SnCSi6 in Pmm2 by MS-B86bl -> conventional cell volume (Z = 1) 149.1 Å³, volume per atom 18.64 Å³
CoNbCl6 in No. 149 by r2SCAN+U -> conventional cell volume 210.6 Å³, number of atoms in the cell 8